DFT results

| compound | symmetry | method | refractive index n for 589 nm light polarised at 11° to the c axis | index of refraction for b-polarized light (589 nm) | n(589 nm) at 11° from the a axis |
|---|---|---|---|---|---|
| Pb3In2Cl8 | C2/m, #12 | r2SCAN+rVV10 shifted to the HSE06 gap | 2.13 | 2.13 | 2.16 |